Calculated properties

Ir7Sc4Si6 (Im-3m, no. 229) / DFT (r2SCAN) / dNN(Ir–Si): 2.48 Å / dNN(Sc–Ir): 2.84 Å
Pt5ScAs (P4/mmm, no. 123) / DFT (r2SCAN) / dNN(Pt–As): 2.53 Å / shortest Pt–Pt bond length: 2.82 Å / dNN(Sc–Pt): 2.82 Å
CuRuY2 (Fm-3m, no. 225) / DFT (r2SCAN) / dNN(Y–Cu): 2.96 Å / dNN(Y–Ru): 2.96 Å
Cu3Ti4Zr2N3 (C2/c, no. 15) / DFT (r2SCAN) / dNN(Ti–N): 2.04 Å / dNN(Zr–N): 2.31 Å / shortest Cu–Cu bond length: 2.62 Å
PtMoTa2 (P4/mmm, no. 123) / DFT (r2SCAN) / dNN(Ta–Mo): 2.79 Å / dNN(Ta–Pt): 2.79 Å
UO(P2O7) (C2/m) / r2SCAN+rVV10 / dNN(P–O): 1.47 Å / dNN(U–O): 1.78 Å
Au3Nb2 (I4/mmm, no. 139) / DFT (r2SCAN) / dNN(Nb–Au): 2.87 Å / shortest Au–Au bond length: 2.91 Å
SrHfAs2O8 (P-3, no. 147) / DFT (r2SCAN) / dNN(As–O): 1.65 Å / dNN(Hf–O): 2.05 Å / dNN(Sr–O): 2.72 Å
Ta2CeK3O9 (P-3m1, no. 164) / DFT (r2SCAN) / dNN(Ta–O): 1.95 Å / dNN(Ce–O): 2.23 Å / dNN(K–O): 2.89 Å
MnRb2SiS4 (Fddd, no. 70) / r2SCAN+rVV10 / dNN(Si–S): 2.14 Å / dNN(Mn–S): 2.40 Å / dNN(Rb–S): 3.38 Å
PbTlCs (Cm, no. 8) / DFT (r2SCAN) / shortest Pb–Pb bond length: 3.15 Å / dNN(Tl–Pb): 3.23 Å / dNN(Cs–Tl): 3.90 Å / dNN(Cs–Pb): 3.97 Å
Cu3Ni2Hf3 (P-62m, no. 189) / DFT (r2SCAN) / dNN(Hf–Ni): 2.59 Å / dNN(Ni–Cu): 2.60 Å
C13H20O2 (Cc, no. 9) / r2SCAN+rVV10 / dNN(H–O): 0.98 Å / dNN(C–H): 1.09 Å / shortest C–C bond length: 1.34 Å / dNN(C–O): 1.42 Å
Cu2YNaSb2 (P-3m1, no. 164) / DFT (r2SCAN) / dNN(Cu–Sb): 2.54 Å / dNN(Y–Cu): 3.11 Å / dNN(Na–Sb): 3.34 Å
YPr2Rb3Se6 (C2/m, no. 12) / r2SCAN+rVV10 / dNN(Y–Se): 2.90 Å / dNN(Pr–Se): 2.99 Å / dNN(Rb–Se): 3.40 Å
AlNa3Se3 (P2_1/c, no. 14) / r2SCAN+rVV10 / dNN(Al–Se): 2.34 Å / dNN(Na–Se): 2.86 Å
SnAu3Ca3 (C2/m, no. 12) / DFT (r2SCAN) / dNN(Au–Sn): 2.70 Å / shortest Au–Au bond length: 2.80 Å / dNN(Ca–Au): 3.11 Å
Ni2TeO3Cl2 (P2_1/m, no. 11) / r2SCAN+U+rVV10 / dNN(Te–O): 1.87 Å / dNN(Ni–O): 1.97 Å / dNN(Ni–Cl): 2.32 Å
Rb4SbBr (C2/c, no. 15) / r2SCAN+rVV10 / dNN(Rb–Br): 3.43 Å / dNN(Rb–Sb): 3.64 Å
Ni3Sr4C5 (C2/m, no. 12) / DFT (r2SCAN) / shortest C–C bond length: 1.29 Å / dNN(Ni–C): 1.81 Å / dNN(Sr–C): 2.71 Å
Zn4AuY5 (P4/mmm, no. 123) / DFT (r2SCAN) / dNN(Y–Zn): 3.06 Å / dNN(Y–Au): 3.09 Å
CaTe2 (I4/mcm) / r2SCAN+rVV10 / shortest Te–Te bond length: 2.79 Å / dNN(Ca–Te): 3.29 Å
BaGeF (R-3m, no. 166) / DFT (r2SCAN) / shortest Ge–Ge bond length: 2.65 Å / dNN(Ba–F): 2.66 Å
TbLaLi2O2Se2 (P4mm, no. 99) / DFT (r2SCAN) / dNN(Tb–O): 2.27 Å / dNN(La–O): 2.36 Å / dNN(Li–Se): 2.53 Å
VTi2C2 (Cmcm, no. 63) / DFT (r2SCAN) / dNN(V–C): 2.00 Å / dNN(Ti–C): 2.11 Å
IrRhYB2 (I-4m2, no. 119) / DFT (r2SCAN) / dNN(Ir–B): 2.15 Å / dNN(Rh–B): 2.15 Å / dNN(Y–B): 3.04 Å
Pb2CsO4 (R3m, no. 160) / DFT (r2SCAN) / dNN(Pb–O): 2.13 Å / dNN(Cs–O): 2.77 Å
MnSrO4 (P2_1/c, no. 14) / r2SCAN+U / dNN(Mn–O): 1.63 Å / dNN(Sr–O): 2.57 Å
Na2MgMn2O6 (C2/m) / r2SCAN+U / dNN(Mn–O): 1.91 Å / dNN(Mg–O): 2.02 Å / dNN(Na–O): 2.33 Å
In2Zr (Pnma, no. 62) / DFT (r2SCAN) / shortest In–In bond length: 2.96 Å / dNN(Zr–In): 3.01 Å
W3V4Nb (Pmmm, no. 47) / DFT (r2SCAN) / dNN(V–W): 2.63 Å / dNN(Nb–V): 2.67 Å
MnBPO (Pmc2_1, no. 26) / DFT (r2SCAN) / dNN(B–O): 1.47 Å / dNN(B–P): 2.03 Å / dNN(Mn–P): 2.37 Å